{"formula": "Fe7GaAl4", "sg": "P-3m1", "xc": "phonons alone in PBEsol, with the spins held in order, at 300 K", "phonon-limited mean free path of electrons at 300 K [nm]": 7.8, "phonon-limited resistivity at 300 K [μΩ cm]": 24.69}